Computed values

hybrid DFT (HSE06) run on tetragonal Na2GaAlO4 (sodium gallium aluminum oxide) in I-4 finished: computed band gap = 5.28 eV
hybrid DFT (HSE06) run on monoclinic Sc2(SeO4)3 in P2_1/c finished: computed band gap = 6.12 eV
hybrid DFT (HSE06) run on MgSe in I4/m finished: computed band gap = 3.75 eV [experiment: MgSe (zinc blende, F-43m): band gap = 4.05 eV (300 K)]
B1WC run on trigonal In2CF2 in P-3m1 finished: computed band gap = 0.39 eV
hybrid DFT (HSE06) run on tetragonal CdZnGeSiAs4 in I-4 finished: computed band gap = 1.06 eV
DFT (r2SCAN) run on tetragonal intermetallic Ir2TiAl in I4/mmm finished: computed band gap = 0.00 eV
hybrid DFT (HSE06) run on Mg2Ge0.943C0.057 in Fm-3m, randomly substituted solid solution finished: computed band gap = 0.52 eV
hybrid DFT (HSE06) run on BiInTe3 in P21/m finished: computed band gap = 0.70 eV
hybrid DFT (HSE06) run on CsMo3Te3 (cesium molybdenum telluride), (10-10) thin film, ~9 Å thick finished: computed band gap = 0.00 eV
DFT (r2SCAN) run on orthorhombic SrB2S4 in Cccm finished: computed band gap = 2.72 eV
hybrid DFT (HSE06) run on orthorhombic BaLa2Te3 (barium lanthanum telluride) in Immm finished: computed band gap = 0.00 eV
HISS run on cubic intermetallic HfAg2Zn in Fm-3m finished: computed band gap = 0.00 eV
DFT (PBEsol) run on BaAl2SiSe6 in P1 finished: computed band gap = 2.17 eV
DFT (PBEsol) run on monoclinic Ga3AlNAs3 in Pm, under biaxial strain of -0.5% in the (001) plane finished: computed band gap = 0.00 eV
DFT (LDA) run on orthorhombic Zn2NI(001) in Pnma, 11.8 Å thick film finished: computed band gap = 1.69 eV
DFT (r2SCAN) run on hexagonal intermetallic ScAg5 in P-62m finished: computed band gap = 0.00 eV
hybrid DFT (HSE06) run on C12H28Br12Cu6N4Pb in R-3 finished: computed band gap = 3.73 eV
HISS run on hexagonal Ti4AlN3 (titanium aluminum nitride) in P6_3/mmc, [1-100], [11-20] shear strain component = +3.6% finished: computed band gap = 0.00 eV [experiment: unstrained Ti4AlN3 (P63/mmc): band gap = 0 eV (a metal, no gap)]
DFT (r2SCAN) run on monoclinic copper pyroarsenate in C2/c finished: computed band gap = 1.41 eV
hybrid DFT (HSE06) run on orthorhombic BaLaPdSe3 (barium lanthanum palladium selenide) in Cmcm finished: computed band gap = 0.00 eV
hybrid DFT (HSE06) run on monoclinic SrAlSbO5 in C2/c finished: computed band gap = 4.72 eV
hybrid DFT (HSE06) run on antifluorite K2O in Fm-3m finished: computed band gap = 3.15 eV
DFT (r2SCAN) run on Zn3GeS4 in Pmm2 finished: computed band gap = 1.21 eV
DFT (r2SCAN) run on orthorhombic intermetallic Mo5Al in Cmmm, in the Nb5Al lattice finished: computed band gap = 0.00 eV